Computed values

GFN1-xTB (tight binding) gives WZ indium arsenide a unit-cell volume of 112.5 Å³, a number of formula units Z of 2 and a volume per atom of 28.12 Å³.

HSE06 gives Ta2NiAl3 in R-3m a unit-cell volume (hexagonal axes) of 263.1 Å³ and a number of formula units Z of 3.

LDA gives ZnFeSe2 in P-4m2, No. 115 (remark: not the ground state) a unit-cell volume (4 atoms) of 75.58 Å³ and a volume per atom of 18.90 Å³.

PET-OMAD-S (machine-learned potential) gives Zr3P2S3 in P-62m, No. 189 a unit-cell volume of 153.1 Å³ and a number of formula units Z of 1.

PBEsol predicts that CeFeCoP2 in I-4m2 has a unit-cell volume (10 atoms) of 142.3 Å³.

r2SCAN gives TiZnSn in Amm2 a unit-cell volume of 212.2 Å³ and a number of formula units Z of 4.

r2SCAN predicts that SrPtZn4 in P-6m2, No. 187 has a unit-cell volume of 109.7 Å³, a number of formula units Z of 1 and a volume per atom of 18.29 Å³.

PET-OMat-S (machine-learned potential) predicts that Ag2AlInTe4 in C2 has a unit-cell volume (16 atoms) of 531.6 Å³.